DFT results

monoclinic Li5ReO5 (C2/m) | r2SCAN+DMFT at 600 K with no U on the anions (remark: as a metal, which may be false) | optical spectral weight ratio SW_DMFT/SW_band (0.5 eV cutoff) 75 % | DMFT-calculated visible light transmission (VLT) through a 10 nm layer 94.6 % | DMFT solar absorptance of a flat metal surface 72 % | optical absorption coefficient α at λ = 633 nm (DMFT) 2.9 per μm | R(633 nm) from DMFT 28 % | energy gap of the paramagnetic phase in the DMFT optical-response calculation 0.0 eV